Calculations on a cubic Mg₂Ge(110)/tetragonal CuAlS₂(110) junction, lattice match 2 with r²SCAN+rVV10 yield a work of separation (WoS) of 0.756 J/m^2, a shortest nearest-neighbor distance across the interface of 2.37 Å and a dipole potential step across the interface of -1.15 eV.
With r²SCAN+rVV10, we obtain for Fm-3m PbS(111) on P63mc CdSe(10-10) a work of separation (WoS) of 0.565 J/m^2, a shortest nearest-neighbor distance across the interface of 2.61 Å and a dipole potential step across the interface of -1.14 eV.
With r²SCAN+rVV10, we obtain for a cubic NaBr(100)/hexagonal CaAgAs(101̄0) junction a work of separation (WoS) of 0.559 J/m^2, a shortest nearest-neighbor distance across the interface of 2.93 Å and a dipole potential step across the interface of -1.08 eV.
Calculations on a rock-salt LuN(100)/cubic MnSe(100) junction with r²SCAN+rVV10 yield a work of separation (WoS) of 0.82 J/m^2, a shortest nearest-neighbor distance across the interface of 2.02 Å and a dipole potential step across the interface of -0.92 eV.
Calculations on a cubic ZnSe(110)/tetragonal AlGaAs₂(112) [zincblende (110)] junction, lattice match 2 with r²SCAN+rVV10 yield an interfacial separation energy per unit area of 1.44 J/m^2, a distance between the closest film and substrate atoms of 2.40 Å and a potential energy step across the interfacial dipole layer of -0.04 eV.
Calculations on an orthorhombic Zn₂SnO₄(001) [spinel (100)]/TiO₂(110) (P4₂/mnm) junction with r²SCAN+rVV10 yield a work of separation (WoS) of 1.32 J/m^2 and a shortest nearest-neighbor distance across the interface of 1.79 Å.
With r²SCAN+rVV10, we obtain for a CoAl(110)/NbC(110) stack an interfacial cleavage energy of 3.78 J/m^2, an effective work of adhesion min(W_sep, 2γ_metal) of 3.78 J/m^2, a contact angle of 66 ° and an interlayer distance at the interface of 1.99 Å.
Calculations on a Sb(0001)/Co-ended CoSi(111) stack with r²SCAN+rVV10 yield an interfacial cleavage energy of 0.96 J/m^2, a contact angle of 0 ° and an interlayer distance at the interface of 1.96 Å.
With r²SCAN+rVV10, we obtain for P-6m2 MoP(0001) on 4H SiC(0001)A, fit 3 (remark: this method failed a lab check: work of separation) a work of separation (WoS) of 5.63 J/m^2.
With r²SCAN+rVV10, we obtain for P63/mmc La(0001) on Fm-3m ZrO2(111) (remark: this method failed a lab check: work of separation) a work of separation (WoS) of 1.60 J/m^2.
With r²SCAN+rVV10, we obtain for a cubic CoAl₂O₄(100)/cubic BaSnO₃(100) junction a work of separation (WoS) of 2.37 J/m^2, a shortest nearest-neighbor distance across the interface of 1.79 Å and a dipole potential step across the interface of 2.42 eV.
With r²SCAN+rVV10, we obtain for a hexagonal MoC(101̄0)/monoclinic CoGe(001) junction, lattice match 3 a work of separation (WoS) of 3.73 J/m^2, a shortest nearest-neighbor distance across the interface of 1.87 Å and a work function of the film minus that of the substrate of 1.28 eV.
Calculations on a bcc Ta(100)/tetragonal Cu₂ZnGeS₄(001) junction with r²SCAN+rVV10 (remark: this method failed a lab check: work of separation) yield a work of separation (WoS) of 3.50 J/m^2.
Calculations on Pm-3m Ca3BiN(110) on I-43d Bi4Si3O12(110) with r²SCAN+rVV10 yield a work of separation (WoS) of 1.52 J/m^2, a shortest nearest-neighbor distance across the interface of 2.19 Å and a dipole potential step across the interface of -1.44 eV.
With r²SCAN+rVV10, we obtain for Pnma LaYO3(100) on Pbam Bi2Al4O9(100) a work of separation (WoS) of 0.546 J/m^2, a shortest nearest-neighbor distance across the interface of 2.25 Å and a dipole potential step across the interface of 1.29 eV.
Calculations on an orthorhombic Sb₂Se₃(100)/orthorhombic SrBi₂Ta₂O₉(100) junction with r²SCAN+rVV10 yield a work of separation (WoS) of 0.385 J/m^2, a shortest nearest-neighbor distance across the interface of 2.13 Å and a dipole potential step across the interface of -0.454 eV.
Calculations on a SiO₂(001) (P4₁2₁2)/orthorhombic InGaN₂(010) [wurtzite (10-10)] junction with r²SCAN+rVV10 yield a work of separation (WoS) of 2.50 J/m^2, a shortest nearest-neighbor distance across the interface of 1.73 Å and a dipole potential step across the interface of 2.82 eV.
Calculations on a monoclinic Pt₅Se₄(001)/bcc Ta(110) junction with r²SCAN+rVV10 yield a work of separation (WoS) of 3.38 J/m^2, a shortest nearest-neighbor distance across the interface of 2.64 Å and a work function of the film minus that of the substrate of 0.39 eV.
Calculations on an Au(001)/Pd-ended PdCoO₂(0001) stack with r²SCAN+rVV10 yield an interfacial cleavage energy of 3.48 J/m^2, an effective work of adhesion min(W_sep, 2γ_metal) of 2.79 J/m^2, a contact angle of 0 ° and an interlayer distance at the interface of 2.23 Å.
Calculations on P42/mnm RuO2(100) on Pbcm TlF(100) with r²SCAN+rVV10 (remark: this method failed a lab check: work of separation) yield a work of separation (WoS) of 0.334 J/m^2.
Calculations on a cubic LaZn(100)/cubic GeTe(100) junction with r²SCAN+rVV10 (remark: this method failed a lab check: work of separation) yield a work of separation (WoS) of 1.80 J/m^2.
Calculations on a NiAl(110)/Ta₂C(0001) stack with r²SCAN+rVV10 yield an interfacial cleavage energy of 4.43 J/m^2, an effective work of adhesion min(W_sep, 2γ_metal) of 4.00 J/m^2, a contact angle of 0 ° and an interlayer distance at the interface of 2.15 Å.
With r²SCAN+rVV10, we obtain for an Al(111)/LaOCl(001) stack (remark: this method failed a lab check: a work of adhesion's change between two substrates) an interfacial cleavage energy of 0.28 J/m^2, an effective work of adhesion min(W_sep, 2γ_metal) of 0.28 J/m^2 and a contact angle of 137 °.
With r²SCAN+rVV10, we obtain for a delafossite PtCoO₂(0001)/tetragonal InGaSb₂(100) [zincblende (110)] junction (remark: this method failed a lab check: work of separation) a work of separation (WoS) of 3.61 J/m^2.